Computed values

r2SCAN+rVV10 run on Au(111) on In2O3(01−12) (corundum structure) finished: spacing = 2.27 Å
r2SCAN+rVV10 run on Ir(111)–wurtzite-type AlN(11−20) interface finished: spacing = 2.15 Å
r2SCAN+rVV10 run on Ta(110) on TiSi2(001) (C54 structure) finished: spacing = 2.14 Å
r2SCAN+rVV10 run on Pd(001)–HfO2(210) (polar orthorhombic hafnia type) interface finished: spacing = 1.83 Å
r2SCAN+rVV10 run on NiAl(110)–rock salt-type MgO(001) interface finished: spacing = 2.58 Å
r2SCAN+rVV10 run on Rh(001)–orthorhombic perovskite-type YAlO3(100) interface finished: spacing = 1.85 Å
r2SCAN+rVV10 run on TiN(001)–X2 oxyorthosilicate-type Y2SiO5(001) interface finished: spacing = 2.09 Å
r2SCAN+rVV10 run on Ag(111)–pseudobrookite-type Ta3N5(110) interface finished: spacing = 2.10 Å
r2SCAN+rVV10 run on Ag(001)–HfO2(001) (tetragonal zirconia type) interface finished: spacing = 2.17 Å
r2SCAN+rVV10 run on Ta(110) on Nb2O5(100) (B-type pentoxide structure) finished: spacing = 1.14 Å
r2SCAN+rVV10 run on Rh(001)–Zr-ended orthorhombic perovskite-type CaZrO3(010) interface finished: spacing = 2.04 Å
r2SCAN+rVV10 run on Cu(111)–zircon-type YVO4(100) interface finished: spacing = 1.93 Å
r2SCAN+rVV10 run on CuPd(110)–orthorhombic perovskite-type LaScO3(001) interface finished: spacing = 2.00 Å
r2SCAN+rVV10 run on Pt(111)–wurtzite-type ZnO(10−10) interface finished: spacing = 2.16 Å
r2SCAN+rVV10 run on La(111)–Ta-ended TaN(10−11) (tungsten carbide type) interface finished: spacing = 2.40 Å
r2SCAN+rVV10 run on Re(0001) on YOF(0001) (rhombohedral oxyfluoride structure) finished: spacing = 2.42 Å
r2SCAN+rVV10 run on Al(111)–Al2O3(11−20) (corundum type) interface finished: spacing = 1.79 Å
r2SCAN+rVV10 run on Al(001)–Fe2P-type Pd2Si(11−21) interface finished: spacing = 1.74 Å
r2SCAN+rVV10 run on Cu(111) on Zr-ended CaZrO3(010) (orthorhombic perovskite structure) finished: spacing = 2.00 Å
r2SCAN+rVV10 run on Al3Sc(111)–rhombohedral trifluoride-type AlF3(01−12) interface finished: spacing = 1.87 Å
r2SCAN+rVV10 run on Ir(001)–SiO2(111) (α-cristobalite type) interface finished: spacing = 1.83 Å
r2SCAN+rVV10 run on CuAu(101)–thortveitite-type Sc2Si2O7(111) interface finished: spacing = 2.10 Å
r2SCAN+rVV10 run on CuZn(110)–Hf-ended orthorhombic perovskite-type SrHfO3(010) interface finished: spacing = 2.26 Å
r2SCAN+rVV10 run on Cr(110)–β-NaFeO2-type MgSiN2(100) interface finished: spacing = 1.78 Å
r2SCAN+rVV10 run on Rh(111)–B-ended aluminium diboride-type TiB2(0001) interface finished: spacing = 1.91 Å
r2SCAN+rVV10 run on Ca(001)–ζ-Fe2N-type Mo2C(101) interface finished: spacing = 1.82 Å
r2SCAN+rVV10 run on W(110)–ZrO2(101) (tetragonal zirconia type) interface finished: spacing = 1.52 Å
r2SCAN+rVV10 run on Al(111)–Si3N4(10−10) (α-silicon nitride type) interface finished: spacing = 2.23 Å
r2SCAN+rVV10 run on Pb(111)–rhombohedral perovskite-type LaAlO3(10−10) interface finished: spacing = 2.27 Å